Calculated properties

Calculations on the point defect Se_Br in tetragonal PrOBr (No. 129) with r²SCAN+rVV10 with HSE06 band edges (remark: 4f levels left out) yield a (0/-) charge transition level above the VBM of 1.85 eV and a (0/-) charge transition level below the CBM of 3.68 eV.

With r²SCAN with HSE06 band edges, we obtain for the point defect Zn_i in wurtzite-derived WZn3N4 (remark: further charges may be stable) a (2+/+) charge transition level above the VBM of 2.66 eV, a (2+/+) charge transition level below the CBM of 1.18 eV, a (+/0) charge transition level above the VBM of 2.71 eV and a (+/0) charge transition level below the CBM of 1.13 eV.

Calculations on the point defect N_i in a-Al–N–O (42.9 at.% Al, 14.3 at.% N and 42.9 at.% O) (mean over sites) with HSE (remark: this method failed its lab check in oxides; a learned potential made the glass) yield a (-/3-) charge transition level above the VBM of 3.02 eV, a (-/3-) charge transition level below the CBM of 1.55 eV, a (0/3-) charge transition level above the VBM of 2.78 eV and a (0/3-) charge transition level below the CBM of 1.79 eV.

Calculations on the P_C–Ge_C complex in cubic C (No. 227) with HSE yield a (+/0) charge transition level above the VBM of 4.49 eV and a (+/0) charge transition level below the CBM of 0.81 eV.

Calculations on the point defect Te_Zn in monoclinic Zn3TeS2 (No. 9) (site 4a at 0.04 0.4 0.03) with r²SCAN with HSE06 band edges yield a (2+/+) charge transition level above the VBM of 0.48 eV, a (2+/+) charge transition level below the CBM of 2.10 eV, a (+/0) charge transition level above the VBM of 1.05 eV, a (+/0) charge transition level below the CBM of 1.53 eV, a (0/-) charge transition level above the VBM of 1.66 eV and a (0/-) charge transition level below the CBM of 0.92 eV.

With r²SCAN+rVV10 with HSE06 band edges, we obtain for the point defect N_S in monoclinic Rb2GeS3 (No. 12) (site 4g at 0 0.26 0) a (2+/+) charge transition level above the VBM of 0.11 eV, a (2+/+) charge transition level below the CBM of 3.28 eV, a (+/0) charge transition level above the VBM of 0.23 eV, a (+/0) charge transition level below the CBM of 3.17 eV, a (0/-) charge transition level above the VBM of 1.68 eV and a (0/-) charge transition level below the CBM of 1.71 eV.

With r²SCAN, we obtain for the O_i–Ga_Ge complex in diamond-cubic Ge (remark: at or just beyond a band edge in HSE06) a (+/-) charge transition level above the VBM of -0.29 eV.

Calculations on the F_i–Sr_Zr complex in m-ZrO2 with r²SCAN (remark: Sr_Zr–F_i(-1) can rearrange into a lower defect; the host may rearrange around Sr_Zr–F_i(-1); Sr_Zr–F_i can rearrange into a lower defect) yield a (-/3-) charge transition level above the VBM of 1.42 eV.

Calculations on the point defect V_In in luzonite-type Ga3InN4 with r²SCAN with HSE06 band edges yield a (0/-) charge transition level above the VBM of 1.56 eV and a (0/-) charge transition level below the CBM of 0.58 eV.

With HSE, we obtain for the point defect Cl_S in NaCl-type CdS a (+/0) charge transition level above the VBM of 1.24 eV and a (+/0) charge transition level below the CBM of 0.00 eV. In experiments on CdS (P63mc), the defect level below the conduction band is 0.03 eV (for Cl, donor, S site).

With r²SCAN with HSE06 band edges, we obtain for the point defect V_N in monoclinic AlGa3N4 (No. 8) (site 2a at 0.44 0 0.77) a (0/-) charge transition level above the VBM of 3.40 eV and a (0/-) charge transition level below the CBM of 0.32 eV.

With r²SCAN+rVV10 with HSE06 band edges, we obtain for the point defect H_i in trigonal HgMgSe2 (No. 156) a (+/0) charge transition level above the VBM of 1.14 eV and a (+/0) charge transition level below the CBM of 0.01 eV.

With HSE, we obtain for the point defect C_As in rhombohedral AlZnAsS (No. 160) a (0/-) charge transition level above the VBM of 0.08 eV and a (0/-) charge transition level below the CBM of 2.19 eV.

Calculations on the point defect Te_Zn in tetragonal Zn2TeSe (No. 122) with DD-RSH-CAM yield a (-/2-) charge transition level above the VBM of 2.12 eV and a (-/2-) charge transition level below the CBM of 0.68 eV.

With DD-RSH-CAM, we obtain for the point defect V_O in monoclinic Al2CaO4 (No. 11) (site 2e at 0.64 0.25 0.07) (remark: further charges may be stable) a (2+/+) charge transition level above the VBM of 5.04 eV, a (2+/+) charge transition level below the CBM of 3.74 eV, a (+/0) charge transition level above the VBM of 5.61 eV and a (+/0) charge transition level below the CBM of 3.17 eV.

With HSE, we obtain for the Sn_In–C_O complex in bixbyite In2O3 (No. 206) (remark: C_O–Sn_In(+5) may not be converged) a (5+/2+) charge transition level above the VBM of 2.18 eV and a (5+/2+) charge transition level below the CBM of 0.43 eV.

With PBE0, we obtain for Sc on Hf's site next to Ti on Hf's site in HfO2 (Pca21) (remark: the host may rearrange around Sc_Hf–Ti_Hf(+1); the host may rearrange around Sc_Hf–Ti_Hf(+2)) a (2+/+) charge transition level above the VBM of 0.77 eV.

With HSE, we obtain for the point defect K_Ba in monoclinic MgBa2Si2O7 (remark: further charges may be stable) a (0/-) charge transition level above the VBM of 0.65 eV and a (0/-) charge transition level below the CBM of 5.60 eV.

Calculations on the point defect N_O in rhombohedral Ag3NSeO3 (No. 161) with HSE yield a (0/-) charge transition level above the VBM of 0.90 eV and a (0/-) charge transition level below the CBM of 0.95 eV.

Calculations on the V_Zn–V_Zn complex in cubic ZnTe (No. 216) with HSE (remark: the host may rearrange around v_Zn–v_Zn(0); v_Zn–v_Zn can rearrange into a lower defect) yield a (0/2-) charge transition level above the VBM of 0.57 eV and a (0/2-) charge transition level below the CBM of 1.66 eV.

With HSE, we obtain for the point defect Ge_Al in rhombohedral AlF3 (remark: further charges may be stable) a (+/-) charge transition level above the VBM of 6.44 eV and a (+/-) charge transition level below the CBM of 4.08 eV.

Calculations on the point defect Re_i in monoclinic ReBa2LiN4 (No. 11) with HSE yield a (+/0) charge transition level above the VBM of 1.89 eV and a (+/0) charge transition level below the CBM of 0.93 eV.

With DD-RSH-CAM, we obtain for C on O's site in anhydrite (CaSO4) (Cmcm) (site 8f at 0 0.2 0.58) a (-/2-) charge transition level above the VBM of 7.68 eV and a (-/2-) charge transition level below the CBM of 3.15 eV.

Calculations on the point defect V_Se in tetragonal CdHgMg2Se4 (No. 121) with HSE (remark: further charges may be stable) yield a (2+/0) charge transition level above the VBM of 1.17 eV and a (2+/0) charge transition level below the CBM of 0.81 eV.

Calculations on the point defect C_O in Wadsley–Roth Nb9O25P (No. 82) (site 8g at 0.05 0.12 -0.0) with DD-RSH-CAM (remark: further charges may be stable; By its imaginary polar vibration the perfect crystal would distort at 0 K, and these numbers are for the undistorted form) yield a (4+/+) charge transition level above the VBM of 3.89 eV, a (4+/+) charge transition level below the CBM of 0.90 eV, a (+/2-) charge transition level above the VBM of 4.02 eV and a (+/2-) charge transition level below the CBM of 0.76 eV.

With r²SCAN, we obtain for the point defect F_i in a-Sr–Ti–O (20 at.% Sr, 20 at.% Ti and 60 at.% O) (mean over sites) (remark: the same calculation in HSE06 failed its lab check; a learned potential made the glass) a (0/-) charge transition level above the VBM of 0.39 eV.

Calculations on the point defect Tm_W in trigonal WAcTmO6 (No. 149) with r²SCAN with HSE06 band edges (remark: 4f levels left out) yield a (0/-) charge transition level above the VBM of 1.00 eV, a (0/-) charge transition level below the CBM of 3.68 eV, a (-/2-) charge transition level above the VBM of 1.65 eV, a (-/2-) charge transition level below the CBM of 3.03 eV, a (2-/3-) charge transition level above the VBM of 1.71 eV and a (2-/3-) charge transition level below the CBM of 2.97 eV.

With HSE, we obtain for the point defect C_As in rhombohedral In4HgAs4Se (No. 160) (site 3a at 0 0 0.25) a (0/-) charge transition level above the VBM of 0.03 eV and a (0/-) charge transition level below the CBM of 0.27 eV.

With HSE, we obtain for Hf on La's site next to N on O's site in hexagonal La2O3 (P-3m1) (remark: a level of Hf_La–N_O(-1) may be missing) a (0/-) charge transition level above the VBM of 4.89 eV and a (0/-) charge transition level below the CBM of 0.42 eV.

With r²SCAN with HSE06 band edges, we obtain for the point defect V_Sn in tetragonal Sn2Ba3O7 (No. 139) a (3-/4-) charge transition level above the VBM of 2.23 eV and a (3-/4-) charge transition level below the CBM of 1.31 eV.

With HSE, we obtain for the point defect O_i in triclinic SnK4O4 (No. 2) a (+/0) charge transition level above the VBM of 0.37 eV, a (+/0) charge transition level below the CBM of 3.64 eV, a (0/-) charge transition level above the VBM of 2.62 eV, a (0/-) charge transition level below the CBM of 1.38 eV, a (-/2-) charge transition level above the VBM of 3.42 eV and a (-/2-) charge transition level below the CBM of 0.59 eV.

With DD-RSH-CAM, we obtain for the point defect La_Sr in orthorhombic Ga3LaSrO7 (No. 35) a (+/-) charge transition level above the VBM of 6.31 eV and a (+/-) charge transition level below the CBM of 0.47 eV.